[DFT-r2SCAN] V3LaBa2O11 (#14): field gradient Vzz (La) = -7.18 ×10²¹ V/m², field gradient's asymmetry (La) = 0.65, quadrupole coupling size (La) = 35.8 MHz, highest NQR line (La) = 7.32 MHz
[DFT-r2SCAN] Os7Tm4Ge6 (#229): electrons per atom (filled shells, Ge 4p) = 2.8, band centre from the Fermi level (filled shells, Ge 4p) = -3.49 eV
[DFT-r2SCAN] cubic zinc telluride, +1.2% [001] uniaxial strain: density = 5.593 g/cm³, mean distance to the nearest neighbour = 2.650 Å, shortest distance from Te to its first shell of neighbours = 2.650 Å, longest distance from Te to its first shell of neighbours = 2.650 Å, mean transverse strain = -0.419 %; vs observed: unstrained ZnTe (sphalerite type, F-43m): density 5.641 g/cm³ (298 K, X-ray diffraction)
[DFT-r2SCAN] low-cristobalite AlPO4 (C2221): nearest neighbours (P–O) = 1.53 Å, nearest neighbours (Al–O) = 1.74 Å
[DFT-r2SCAN] RhRu6V5 (#71): resistivity times mean free path along worst axis = 19.3 ×10⁻¹⁶ Ω m²
[DFT-r2SCAN] gallium niobate (#12), V_Ga (q = 0) center, Ga-rich conditions: unrelaxed formation energy = 11.58 eV, change of net moment = 1 μB
[DFT-HSE06] TlLi2PO4 (#121): formation energy = -2.06 eV/atom
[DFT-r2SCAN] Sr10Ca (C2/m): site moments (Ca) = 0.06 μB